DFT results

triclinic BiFeO₅As (space group P1̄) by r2SCAN+U shifted to the HSE06 gap => theoretical absorption onset relative to the band gap 0.65 eV, direct absorption onset at α = 10 μm⁻¹ 4.65 eV, absorption coefficient at 589 nm from direct transitions 0.00 per μm, theoretical maximum power conversion efficiency of a 0.5 μm thick solar cell from direct absorption 3.5 %
orthorhombic BaSrMgAs₂ (barium strontium magnesium arsenide) (space group Cmc2₁) by r2SCAN+rVV10 => bulk modulus 41 GPa
C9H11FN2O5 (space group P21) by r2SCAN+rVV10 shifted to the HSE06 gap => principal index of refraction at λ = 589 nm with vibration direction 38° from c 1.52, n_b(589 nm) 1.71, RI at 589 nm (vibration direction 34° from a) 1.83
X2-Y₂SiO₅, point defect As_Si by r2SCAN with HSE06 band edges => emission bandwidth at room temperature for hole capture by a center of charge -1 0.77 eV
orthorhombic Hf-Zr-Pt-Cu compound HfZrPtCu (space group Amm2) by r2SCAN => 5d-projected electron count per Hf site in the occupied bands 3.0, occupied Hf 5d band center relative to the Fermi level -2.69 eV, 4d-projected electron count per Zr site in the occupied bands 3.1, occupied Zr 4d band center relative to the Fermi level -2.29 eV, 5d-projected electron count per Pt site in the occupied bands 8.8, occupied Pt 5d band center relative to the Fermi level -4.44 eV
tetragonal La₂Pd₃GaAs₄ (lanthanum palladium gallium arsenide) (space group P4̄m2) by r2SCAN => electronic DOS at the Fermi energy 0.47 per eV per atom
tetragonal Rh-Zn-Al compound RhZnAl₄ (space group I4₁/amd) by r2SCAN => perceptual lightness L* 76, a* coordinate in CIELAB color space 15, CIELAB b* 6, C*_ab 16
Cu6ScO8 (space group Fm-3m) by r2SCAN => interband contribution to ε_2 at 0.5 eV 12, interband contribution to ε_2 at 0.75 eV 6.5, interband contribution to ε_2 at 1 eV 9.2, interband contribution to ε_2 at 1.25 eV 8.2, interband contribution to ε_2 at 1.5 eV 6.7, interband contribution to ε_2 at 2 eV 3.2
trigonal W₂TaS₂Se₄ (space group P3m1) by rev-vdW-DF2 => enthalpy of formation -0.76 eV atom⁻¹
triclinic Al₂CuSe₃S (space group P1) by r2SCAN => log-log slope of magnetic moment versus volume 0.25, modulus of hydrostatic compression 39.6 GPa
tetragonal Cu₃Ra₂O₄Br₂ (space group I4/mmm) by r2SCAN+U => Cu-site μ_spin magnitude (incl. SOC) 0.62 μB, total spin moment (SOC included) 1.00 μB per formula unit
Ta3Mn7FeAl (space group P3m1) by r2SCAN+rVV10 => N(E) within ~0.4 eV of E_F 0.858 states/eV per atom, spin polarization ratio near the Fermi energy 27.93 %, largest on-site spin moment 1.915 μB